## hafnium copper germanide (HfCuGe) in P63/mmc, no. 194
r2SCAN-L results
cell volume V: 95.41 Å³
number of formula units Z: 2

## Ir2Ru2EuBaGe4 in C222, no. 21
MACE-MPA-0 (machine-learned potential) results
cell volume: 406.8 Å³
number of formula units Z: 2

## sodium tantalum fluoride (Na3TaF8) in C2/c, no. 15
DFT (PBEsol) results
unit cell volume: 596.9 Å³
number of atoms in the cell: 48

## ThSiO4 in P21/c, no. 14
DFT (r2SCAN) results
cell volume V (Z = 4): 298.6 Å³

## NaCl-type CrC
DFT (PBEsol) results
cell volume (8 atoms): 65.58 Å³
volume per atom: 8.198 Å³

## Zr3Nb4N8 in Cm
DFT (r2SCAN) results
unit-cell volume: 353.7 Å³
number of formula units Z: 2

## HfNbPtS6 in P3m1
r2SCAN+rVV10 results
unit cell volume: 183.0 Å³
number of formula units Z: 1

## rocksalt MgSe
hybrid DFT (HSE06) results
unit cell volume: 163.5 Å³
number of formula units Z: 4

## cobalt aluminum germanide (CoAlGe) in P4/nmm, no. 129
MACE-MPA-0 (machine-learned potential) results
volume of the unit cell: 89.80 Å³
number of atoms in the cell: 6

## intermetallic TiW2Al5 in P4/mmm, no. 123
hybrid DFT (HSE06) results
unit cell volume: 120.9 Å³
number of formula units Z: 1

## lithium cobalt nitride (LiCo6N4) in P-6m2, no. 187
MACE-MPA-0 (machine-learned potential) results
remark: doubtful: it relaxed to a cell whose proportions differ from the given one's by over 8%
unit-cell volume: 92.83 Å³
number of formula units Z: 1

## NaAuF2 in P63/mmc
PBEsol+D3(BJ) results
unit-cell volume: 100.5 Å³
number of formula units Z: 2

## rubidium lithium yttrium iodide (Rb2LiYI6) in Fm-3m, no. 225
DFT (r2SCAN) results
unit cell volume: 1701 Å³
number of atoms in the cell: 40

## ZnBe3SSe3 in R3m, no. 160
RPBE results
volume of the unit cell (hexagonal axes): 442.3 Å³
number of atoms in the cell: 24
volume per atom: 18.43 Å³

## intermetallic YPt5Al2 in I4/mmm, no. 139
optB86b-vdW+U results
volume of the conventional unit cell (16 atoms): 253.5 Å³
volume per atom: 15.84 Å³

## Sb2Se2Te in R-3m, no. 166
PBE+D3(BJ) results
unit cell volume (hexagonal axes, Z = 3): 417.8 Å³